Computed values

formula; symmetry; system; method; remark; result
Ti-Zn-Ga compound Ti3Zn2Ga; P4/mmm; under biaxial strain of +1.5% in the (001) plane; WC+SOC; -; density of states within about 0.2 eV of the Fermi level 0.978 states/eV per atom
lithium silver gallium fluoride (LiAgGaF5); C2/c; -; DFT (r2SCAN); -; "electron mass (at 12° from the normal to the bc plane) 0.53 m_e; electron mass (along b) 0.58 m_e; electron mass (at 12° from c) 0.64 m_e"
copper tantalum oxide (CuTaO3); R-3c; -; r2SCAN+U; -; "shear modulus 86 GPa; Young's modulus 228 GPa"
Ta-Rh-In compound TaRh4In3; P4/mmm; -; DFT (r2SCAN); -; states at Fermi level with spin-orbit coupling 0.52 per eV per atom
W0.75Mo0.25S2/PtSTe vdW heterojunction; -; -; r2SCAN+rVV10; -; "binding energy 16.2 meV/Å²; spacing 3.65 Å; interface dipole 0.0958 eV"
tin silicide (Sn9Si); R3m; under biaxial strain of +2% in the (0001) plane; DFT (r2SCAN); -; lowest optical phonon at the zone centre (negative if imaginary) 28.33 cm⁻¹
YTaN2O; Pmc21; -; DFT (r2SCAN); without LO-TO splitting; highest zone-center phonon 932 cm⁻¹
Na3NpO6H2; Fdd2; -; r2SCAN+SOC; "The undoped crystal's own electrons and holes change the coefficient by 10 μV/K or more up to 10¹⁸ per cm³ at 900 K, and the second set's often at heavier doping and lower temperature too. Those values hang on the gap, and on giving electrons and holes the same relaxation time. r2SCAN usually makes a gap too narrow. HSE06 gives these bands a gap of 3.14 eV; The holes are so heavy that they may hop rather than move in bands, which the calculation assumes"; undoped Seebeck coefficient with scattering by density of states (900 K) 767 μV/K
rubidium silver neptunium sulfide (Rb3AgNp2S6); C2/m; -; r2SCAN+rVV10; -; sizes of spin moments (with spin-orbit coupling, Np) 2.78 μB
barium strontium tin sulfide (BaSrSnS4); P21/m; -; PET-MAD-S 1.6 (machine-learned potential); -; lowest optical phonon at the zone centre (negative if imaginary) -63.88 cm⁻¹
SrIr2Sb2; C2/m; -; DFT (r2SCAN); -; volume 23.4 Å³ per atom
copper niobium selenide (Cu2Nb3Se6); Cmc21; -; r2SCAN+rVV10; -; magnetic moment 0.00 μB per atom